## Zr4As3P in P-3m1
r2SCAN results
bare Drude plasma energy: 2.93 eV
lowest principal unscreened plasma frequency: 2.21 eV
lowest plasmon excitation energy: 18.53 eV
plasmonic figure of merit −ε′/ε″ at 633 nm: 0.08
fraction of incident sunlight absorbed by an opaque specimen: 46 %
daylight transmission at 10 nm thickness: 31 %

## MnNiP4 in P2/m
r2SCAN results
bulk elastic modulus: 168 GPa